Calculated properties

Crystal & Symmetry & Case & Theory & Result & experimental value \\
\hline
YSc2Se3 & Immm & - & DFT-r2SCAN & energy above hull (E_hull) 35 meV per atom; cohesive energy (E_coh) 5.15 eV atom⁻¹; DOS at E_F 0.55 per eV per atom; γ_band 7.80 mJ/(mol K²); mass density 5.33 g/cm³ & - \\
SrMg2Zn3 & P6/mmm & - & a learned potential, harmonic, on a structure that the potential relaxed and DFT didn't & ω_upper/ω_lower of the lowest phonon gap (MLIP, 1 if none) 1.46; MLIP zero-point energy E_ZPE 25.0 meV per atom; S_vib (298 K, MLIP) 241.8 J/(mol K) & - \\
tetragonal intermetallic SrCo2Ga2 (1 0 0) & P4/nmm, no. 129 & 8.3 Å film & PBEsol+DMFT & γ 27.435 mJ/(mol K²) & - \\
monoclinic Pd2GeO6 & C2/m, no. 12 & - & r2SCAN+rVV10 & isochoric molar heat capacity at 50 K 15.3 J/(mol K); isochoric molar heat capacity at 100 K 44.1 J/(mol K); isochoric molar heat capacity at 200 K 110.7 J/(mol K); isochoric molar heat capacity at 298 K 155.7 J/(mol K); isochoric molar heat capacity at 600 K 203.4 J/(mol K); isochoric molar heat capacity at 1000 K 216.0 J/(mol K) & - \\
trigonal Ba3NiSn2O9 (barium nickel tin oxide) & P-3m1, no. 164 & - & r2SCAN+U & phonon contribution to the entropy (T = 50 K) 24 J/(mol K); phonon contribution to the entropy (T = 100 K) 98 J/(mol K); phonon contribution to the entropy (T = 200 K) 250 J/(mol K); phonon contribution to the entropy (T = 298 K) 369 J/(mol K); phonon contribution to the entropy (T = 600 K) 609 J/(mol K); phonon contribution to the entropy (T = 1000 K) 795 J/(mol K) & - \\
rhombohedral Sb2(PO4)3 & R-3, no. 148 & - & DFT-r2SCAN & phonon contribution to the entropy (T = 50 K) 26 J/(mol K); phonon contribution to the entropy (T = 100 K) 80 J/(mol K); phonon contribution to the entropy (T = 200 K) 194 J/(mol K); phonon contribution to the entropy (T = 298 K) 292 J/(mol K); phonon contribution to the entropy (T = 600 K) 518 J/(mol K); phonon contribution to the entropy (T = 1000 K) 716 J/(mol K) & - \\
tetragonal intermetallic TiPtAu & P4/nmm, no. 129 & - & DFT-r2SCAN & energy above hull (E_hull) 0.0 meV per atom; cohesive energy (E_coh) 5.38 eV atom⁻¹; DOS at E_F 0.41 per eV per atom; γ_band 2.88 mJ/(mol K²); mass density 15.04 g/cm³; energy of formation including the spin-orbit interaction -0.783 eV atom⁻¹ & - \\
orthorhombic NdRu2B2 (neodymium ruthenium boride) & Fddd, no. 70 & - & DFT-r2SCAN & energy above hull (E_hull) 0.0 meV per atom; DOS at E_F 0.39 per eV per atom; γ_band 4.55 mJ/(mol K²); mass density 8.26 g/cm³ & - \\
YAg2F5 & Pnma & - & DFT-r2SCAN & phonon contribution to the entropy (T = 50 K) 36.0 J/(mol K); phonon contribution to the entropy (T = 100 K) 95.2 J/(mol K); phonon contribution to the entropy (T = 200 K) 192.8 J/(mol K); phonon contribution to the entropy (T = 298 K) 261.6 J/(mol K); phonon contribution to the entropy (T = 600 K) 393.6 J/(mol K); phonon contribution to the entropy (T = 1000 K) 494.4 J/(mol K) & - \\
NaLiBeF4 & Pnma & - & DFT-r2SCAN & phonon contribution to the entropy (T = 50 K) 7.7 J/(mol K); phonon contribution to the entropy (T = 100 K) 33.6 J/(mol K); phonon contribution to the entropy (T = 200 K) 92.4 J/(mol K); phonon contribution to the entropy (T = 298 K) 141.4 J/(mol K); phonon contribution to the entropy (T = 600 K) 246.4 J/(mol K); phonon contribution to the entropy (T = 1000 K) 331.1 J/(mol K) & - \\
Ti3GeC2 MAX phase & - & - & PBEsol+DMFT at 600 K with a fixed double counting & minimum of the magnetic-ion character at the VBM and at the CBM (DMFT, 0 if gapless or if the gap is set by a wide band) 0.00 %; electronic heat capacity coefficient by DMFT 5.58 mJ/(mol K²) & Sommerfeld coefficient = 6.42 mJ/(mol K²) (MAX phase, low-temperature heat capacity) \\
monoclinic intermetallic Ag3Au4Zn2 & C2/m, no. 12 & - & DFT-r2SCAN & energy above hull (E_hull) 29 meV per atom; cohesive energy (E_coh) 2.92 eV atom⁻¹; DOS at E_F 0.24 per eV per atom; γ_band 5.04 mJ/(mol K²); mass density 13.75 g/cm³; energy of formation including the spin-orbit interaction -0.122 eV atom⁻¹ & - \\
Mg2SiO4 & P1 & - & r2SCAN, harmonic, at constant volume & harmonic heat capacity C_V at 298 K (r2SCAN) 117.6 J/(mol K) & Mg2SiO4 (Pnma): heat capacity = 118.5 J/(mol K) (298 K) \\
monoclinic intermetallic Hf2NbZn2 & C2/m, no. 12 & - & DFT-r2SCAN & energy above hull (E_hull) 103 meV per atom; cohesive energy (E_coh) 4.51 eV atom⁻¹; DOS at E_F 0.68 per eV per atom; γ_band 8.05 mJ/(mol K²); mass density 10.72 g/cm³; energy of formation including the spin-orbit interaction -0.094 eV atom⁻¹ & - \\
cubic Sc3FeO (scandium iron oxide) & Pm-3m, no. 221 & -1.5% biaxial strain in the (111) plane & PBEsol+DMFT & γ 65.25 mJ/(mol K²) & - \\
Ni3AuIn8 & Pm-3m & - & PET-OMAD-S (machine-learned potential) & mean linear thermal expansivity at 300 K 16.37 ppm/K; heat-capacity-weighted average of the mode Grüneisen parameters at 300 K 2.148; C_p at 300 K 299.0 J/(mol K); entropy at 298.15 K 490.2 J/(mol K) & - \\